First-principles data

At the r2SCAN+rVV10 level, cubic GaAs (111)B covered by hexagonal BaAgP (0001) shows a work of separation per unit area of 1.41 J m⁻², a minimum interfacial distance of 2.28 angstrom and an interface dipole potential step ΔV of -3.06 eV. According to RPA+ on HSE06's orbitals, Mn migration by the interstitial mechanism in In2O3 (bixbyite, charge +2, unpaired electrons: 5) (remark: this method missed its lab check) has a migration energy barrier for 3D percolation of 0.94 eV. According to MACE-MPA-0 (machine-learned potential), a (010)-oriented surface of monoclinic tantalum tin oxide (Ta2SnO6) (space group C2/m, #12) (7.7 Å slab) has a specific surface energy of 0.51 J m⁻². At the r²SCAN level, tetragonal Ti-V-Mn-Co compound TiVMnCo (space group P4mm, #99) shows a 3d orbital population per Co atom (occupied states) of 7.8 and a cobalt 3d band centre (filled states only, Fermi level at zero) of -2.51 eV. At the r²SCAN level, monoclinic Hf2TiNi2Pd2As4 (space group Pm, #6) shows a 4d orbital population per Pd atom (occupied states) of 9.2, a palladium 4d band centre (filled states only, Fermi level at zero) of -3.82 eV, a 4s orbital population per As atom (occupied states) of 1.6, an arsenic 4s band centre (filled states only, Fermi level at zero) of -12.21 eV, a 4p orbital population per As atom (occupied states) of 3.8 and an arsenic 4p band centre (filled states only, Fermi level at zero) of -4.38 eV. At the r2SCAN+rVV10 with HSE06 band edges level, Li_Hg in orthorhombic HgCd2SeS2 (space group Cmc21, #36) (remark: further charges may be stable) shows an E(0/−) - E_VBM of 0.10 eV and an E_CBM - E(0/−) of 1.29 eV. At the r²SCAN level, tetragonal Cr-Cu-Au compound CrCuAu6 (space group P4/mmm, #123) shows a m(Cr) of 3.88 Bohr magnetons. According to r²SCAN, monoclinic Hg2(CN2)Cl2 (space group P21/c, #14) has a ⟨V_Bader⟩(Hg) of 21.8 Å^3, a ⟨V_Bader⟩(C) of 6.9 Å^3, a ⟨V_Bader⟩(N) of 16.4 Å^3 and a ⟨V_Bader⟩(Cl) of 29.3 Å^3. At the r2SCAN with spin–orbit coupling level, trigonal sodium lead chromium chloride (NaPbCrCl6) (space group P-31c, #163) shows a magnetocrystalline anisotropy energy per unit volume of -0.013 MJ/m³ and a net spin magnetization of 0.15 T. At the HSE06 level, Lu6WO12 (space group P21/c) shows a calculated electronic band gap of 4.27 eV. At the HSE06 level, a Nb_Ti-v_O pair in rutile TiO2 (space group P42/mnm, #136) (remark: sensitive to the host's soft mode; shallow levels aren't counted) shows a lowest charge at which the defect is stable of 0 e. According to HSE06 with spin–orbit coupling, mobile holes (h⁺) in trigonal BiPdSbO6 (space group P-31c, #163) has a 300 K Seebeck coefficient when doped to 1e+18 carriers per cubic centimeter of 385 μV/K, a 300 K Seebeck coefficient when doped to 1e+19 carriers per cubic centimeter of 201 μV/K, a 300 K Seebeck coefficient when doped to 1e+20 carriers per cubic centimeter of 106 μV/K and a 300 K Seebeck coefficient when doped to 1e+21 carriers per cubic centimeter of 81 μV/K. At the SevenNet-0 (machine-learned potential) level, NbCo3Al2 (space group P4/mmm) shows a single-crystal elastic constant C44 of 59.12 GPa, a Hill-averaged Poisson ratio of 0.405, a longitudinal wave velocity of the polycrystalline aggregate of 5.960 km/s, a transverse sound velocity v_t of the polycrystalline aggregate of 2.384 km/s and a Θ_D (elastic) of 344.8 K. According to r²SCAN, tetragonal Ti-Ru-Cu compound Ti4Ru3Cu3 (space group P4/mmm, #123) has a D_calc of 8.24 g/cm3, an E_compound − E_competing phases of 51 meV/atom, a cohesive energy E_c of 5.42 eV/atom and a total density of states (TDOS) at E_F of 0.64 per eV per atom. According to r²SCAN, monoclinic SrTaO2N (space group Pc, #7) has a ΔE_f of -2.68 eV/atom. According to r²SCAN, cubic Ta-Fe-Ru compound TaFe2Ru (space group F-43m, #216) has an interband imaginary permittivity ε″ at 0.5 eV of 69, an interband imaginary permittivity ε″ at 0.75 eV of 49, an interband imaginary permittivity ε″ at 1 eV of 76, an interband imaginary permittivity ε″ at 1.25 eV of 48, an interband imaginary permittivity ε″ at 1.5 eV of 32 and an interband imaginary permittivity ε″ at 2 eV of 26. At the GGA-PBEsol level, SrCa2SSe2 (space group Immm) shows a volume of 25.7 A^3/atom. At the r2SCAN+D4 level, monoclinic Bi2OS2 (space group C2/m, #12) shows a D_calc of 7.04 g/cm3 and an E_compound − E_competing phases of 51 meV/atom. According to r²SCAN, CuMn3Sn2S8 (space group R3m) (at 300 K) has a median mean free path (MFP) of heat-conducting phonons of 54 nm, a median velocity of the phonons responsible for heat conduction of 2.6 km/s and a median phonon scattering time for heat-carrying modes of 18 ps. According to r²SCAN, hexagonal Mg-Pd-In compound Mg3PdIn3 (space group P63/mmc, #194) has a mean net atomic charge of Mg from Bader analysis of 1.45 e, a mean net atomic charge of Pd from Bader analysis of -2.99 e and a mean net atomic charge of In from Bader analysis of -0.46 e. According to r²SCAN, Be2Ge2AsP3 (space group C2) (at 600 K) has a frequency at which the normalised accumulated lattice thermal conductivity for 100 nm crystallites reaches 50% of 90 cm-1 and a frequency at which the normalised accumulated lattice thermal conductivity for 100 nm crystallites reaches 90% of 204 cm-1. According to r²SCAN, the 189Os Mössbauer spectrum of Na5Os3O12 (space group P31m) has a δ(Os) relative to the ¹⁸⁹Ir source of -1.62 mm/s. At the r²SCAN level, tetragonal Hf-Ti-Rh compound Hf3TiRh2 (space group P4mm, #99) shows an elastic constant C11 of 236 GPa, an elastic constant C12 of 125 GPa, an elastic constant C13 of 126 GPa, an elastic constant C33 of 211 GPa, an elastic constant C44 of 80.8 GPa and an elastic constant C66 of 71.0 GPa. According to r²SCAN, hexagonal nickel silicide (Ni3Si) (space group P63/mmc, #194) has a worst-axis ρ_0λ of 18.4 ×10⁻¹⁶ Ω m².